DFT results

monoclinic W2Rh3Pt3 [Pm, No. 6] by DFT-r2SCAN => E_hull 37 meV/atom, cohesive energy (E_coh) 6.42 eV atom⁻¹, density of states at the Fermi energy 0.98 per eV per atom, band value of the electronic specific heat coefficient 18.48 mJ/(mol K²), calculated density 17.88 g/cm3, spin-orbit-corrected formation energy per atom -0.250 eV atom⁻¹
tetragonal HfMnRu2 [P4/mmm, No. 123] by DFT-r2SCAN => E_hull 16 meV/atom, cohesive energy (E_coh) 6.02 eV atom⁻¹, density of states at the Fermi energy 0.45 per eV per atom, band value of the electronic specific heat coefficient 4.24 mJ/(mol K²), calculated density 11.87 g/cm3, spin-orbit-corrected formation energy per atom -0.481 eV atom⁻¹